Crystal	Space group	Functional	Remark	Result
Cs2Mn2ZnAlAs4	C222	r²SCAN	-	cell volume 533.0 Å³; number of formula units Z 2
NbVO5	P-1	GGA-PBEsol	-	cell volume (14 atoms) 154.4 Å³
Au5NiBi	P4/mmm	HSE	-	cell volume 135.4 Å³; number of formula units Z 1; volume per atom 19.35 Å³
CdSe	Fm-3m	GGA-PBEsol	-	cell volume (Z = 4) 179.0 Å³; volume per atom 22.37 Å³
Ag3In4	P-3	r²SCAN	-	cell volume 461.2 Å³; number of formula units Z 3
HfTi2Rh2NiAl3	Amm2	AM05	-	cell volume 269.2 Å³; number of atoms in the cell 18
C6H8N2O	P21/c	r2SCAN+rVV10	-	cell volume 595.7 Å³; number of formula units Z 4; volume per atom 8.760 Å³
BaHfS3	Pnma	r²SCAN	-	cell volume (20 atoms) 493.0 Å³
Pd2ZrGa	P63/mmc	r²SCAN	-	cell volume 136.4 Å³; number of atoms in the cell 8
Fe6Co	R-3	MACE-MPA-0 (machine-learned potential)	-	cell volume (hexagonal axes) 248.4 Å³; number of formula units Z 3; volume per atom 11.83 Å³
Zr2RuPdP2	P21/m	r²SCAN	-	cell volume 187.1 Å³; number of atoms in the cell 12
K5Na2LiSi8	P212121	r²SCAN	-	cell volume 1820 Å³; number of atoms in the cell 64
La5Al	C2/m	r²SCAN	-	cell volume 420.2 Å³; number of formula units Z 2
calcium nitride fluoride (Ca2NF)	Fd-3m	HSE	-	cell volume 989.8 Å³; number of formula units Z 16
SnPt4S7Se3	P3m1	GFN1-xTB (tight binding)	doubtful: it relaxed to a cell whose proportions differ from the given one's by over 8%	cell volume 256.8 Å³; number of formula units Z 1; volume per atom 17.12 Å³
AlTiNbO6	P42nm	r²SCAN	-	cell volume (Z = 2) 185.6 Å³
ReAlGe	I4mm	r²SCAN	-	cell volume 85.32 Å³; number of atoms in the cell 6
Co3Al2	P4/mmm	SevenNet-0 (machine-learned potential)	-	cell volume 116.0 Å³; number of atoms in the cell 10
Ni5Sn	Cmmm	r²SCAN	-	cell volume (Z = 2) 142.2 Å³
Mg2TiGa	P4/mmm	GGA-PBEsol	-	cell volume 70.09 Å³; number of formula units Z 1; volume per atom 17.52 Å³
Na5Mo7Si4N18	P3m1	r²SCAN	-	cell volume 364.8 Å³; number of atoms in the cell 34
Sn2ZrSiO6	Amm2	MACE-MPA-0 (machine-learned potential)	-	cell volume 285.7 Å³; number of atoms in the cell 20
CuZnGaSe3	Cm	r2SCAN+rVV10	-	cell volume 262.2 Å³; number of formula units Z 2
Ce2NiF10·8H2O	P21/c	r2SCAN+U+rVV10	-	cell volume 654.2 Å³; number of atoms in the cell 74
LaHgTl	P63mc	GGA-PBE	-	cell volume 174.4 Å³; number of atoms in the cell 6
Ga2S2Te	I41md	MACE-MPA-0 (machine-learned potential)	-	cell volume (20 atoms) 546.5 Å³
wurtzite SiGe	-	r²SCAN	-	cell volume 85.13 Å³; number of formula units Z 2
cubic perovskite cesium calcium chloride	Pm-3m	r²SCAN	-	cell volume 158.7 Å³; number of atoms in the cell 5; volume per atom 31.73 Å³
Cd4SSeTe2	Pm	GGA-PBEsol	-	cell volume 241.7 Å³; number of formula units Z 1; volume per atom 30.21 Å³
Ni9CuGa2	P4/mmm	r²SCAN	-	cell volume (Z = 1) 131.5 Å³
Y3Mn2N6	I4/mmm	r²SCAN	-	cell volume (Z = 2) 264.0 Å³
BaBi2Ru8O24	R-3	r2SCAN+rVV10	-	cell volume (hexagonal axes, 105 atoms) 1382 Å³